DFT results

- hexagonal Mg2NiSi in P63/mmc: r²SCAN single-crystal elastic constant C11 213 GPa, single-crystal elastic constant C12 75.2 GPa, single-crystal elastic constant C13 38.3 GPa, single-crystal elastic constant C33 95.5 GPa, single-crystal elastic constant C44 60.2 GPa
- C4H18Cl4MnN8O4 in P21/c: r2SCAN+rVV10 electron effective mass along the b axis 3.3 m_0, electron effective mass at 24° from [101] 5.0 m_0, electron effective mass at 11° from [10−1] 24 m_0
- double perovskite Ba2ScNbO6, p-type carriers: HSE06 + SOC maximum S²σ/τ at 300 K 36 ×10¹⁰ W/(m K² s), maximum S²σ/τ at 600 K 66 ×10¹⁰ W/(m K² s), maximum S²σ/τ at 900 K 82 ×10¹⁰ W/(m K² s)
- orthorhombic SrMg5In6 in Cmmm: r²SCAN λ_dip (reflectance) 500 nm, minimum reflectance of the dip 72 %
- cubic Sc4Bi3 in I-43d: r2SCAN+rVV10, Reuss's bound at 300 K KR (300 K, r2SCAN+rVV10) 65.2 GPa
- SrBi6V4O20 in P-1: r²SCAN single-crystal elastic constant C11 112 GPa, single-crystal elastic constant C12 13.9 GPa, single-crystal elastic constant C13 35.5 GPa, single-crystal elastic constant C22 104 GPa, single-crystal elastic constant C23 40.1 GPa, single-crystal elastic constant C33 72.9 GPa
- orthorhombic LaZr2F11 in Ibam: r²SCAN pressure derivative of the band gap 42.6 meV/GPa, computed band-gap deformation potential dE_g/d ln V -3.46 eV, computed change in the smallest direct energy gap per unit volumetric strain -3.92 eV, K 81.3 GPa
- tetragonal Ba2Ag3Au4In in P-4m2: r²SCAN ε″ (interband, 3 eV) 4.4, ε″ (interband, 5 eV) 5.0